{"compound": "Sc2SbP", "space_group": "P63/mmc", "method": "r2SCAN+rVV10", "shear modulus of elasticity [GPa]": 52, "Young's modulus of elasticity [GPa]": 130}
{"compound": "Ta3MnAl2C", "space_group": "Fd-3m", "method": "DFT-r2SCAN", "shear modulus of elasticity [GPa]": 156, "Young's modulus of elasticity [GPa]": 371, "Poisson ratio (ν)": 0.19, "ρ [g cm⁻³]": 11.1, "bulk modulus (K) [GPa]": 202, "Ranganathan–Ostoja-Starzewski anisotropy index": 0.00}
{"compound": "Sr6Ca2YO9", "space_group": "P-3m1", "method": "r2SCAN+rVV10", "shear modulus of elasticity [GPa]": 69, "Young's modulus of elasticity [GPa]": 170}
{"compound": "LaCoS3", "space_group": "Pnma", "method": "DFT-r2SCAN", "shear modulus of elasticity [GPa]": 50.8, "Young's modulus of elasticity [GPa]": 130, "Poisson ratio (ν)": 0.28, "ρ [g cm⁻³]": 5.25, "bulk modulus (K) [GPa]": 97.2, "Ranganathan–Ostoja-Starzewski anisotropy index": 0.61}